According to rev-vdW-DF2, HgO (Ama2, no. 40) has a total spin moment per formula unit of 0.00 μB.

According to revPBE, α-Fe₂O₃ (R-3c, no. 167) has a magnetic moment of 0.00 μB/formula unit.

According to r2SCAN+D4, CuAuCl₄ (P2/c, no. 13) has a net magnetic moment per formula unit of 0.00 μB.

According to r2SCAN+rVV10, Mg₂SnS₄ (I-4, no. 82) has a total spin moment per formula unit of 0.00 μB.

According to rev-vdW-DF2, ZnS (Pnma, no. 62) has a magnetic moment per formula unit of 0.00 μB.

According to r2SCAN+rVV10, Rb₅K₂Te₃ (Cmcm, no. 63) has a total spin moment of 0.00 μB per formula unit.

At the r²SCAN level, PtHfO₄ (P2/c, no. 13) shows a net magnetic moment of 0.00 μB/formula unit.

According to GAM, Sr2Co3O3S2 (Pbam) (remark: not the ground state) has a total magnetic moment of 8.12 μB per formula unit.

According to r²SCAN, Co₃Pt₃Cu₂ (R3m, no. 160) (remark: another spin order may be lower) has a magnetic moment of 6.41 μB per formula unit.

At the r²SCAN level, La4Bi2O9 (P1) shows a magnetic moment of 0.00 μB/formula unit.

According to HSE06, TlCuTiSe₃ (Cmcm, no. 63) has a total spin moment per formula unit of 0.00 μB.

At the PBEsol+SOC level, TiRhCoCu (Pmmm, no. 47) shows a total magnetic moment of 0.61 μB/formula unit.

According to r²SCAN, K₃Ta(O₂)₄ (I-42m, no. 121) has a total spin moment of 0.00 μB per formula unit.

According to HSE06, Ni4Co3In3 (P2/m) (remark: another spin order may be lower) has a total spin moment per formula unit of 7.84 μB.

At the r2SCAN+rVV10 level, CrTi₃ZrN₅ (I4mm, no. 107) (remark: another spin order may be lower) shows a total magnetic moment per formula unit of 2.47 μB.

According to r²SCAN, LiAg₃Si₂P₄ (C2, no. 5) has a magnetic moment of 0.00 μB/formula unit.